Ba4AsPO in No. 63 | r²SCAN+rVV10 | modulus of volume elasticity 45 GPa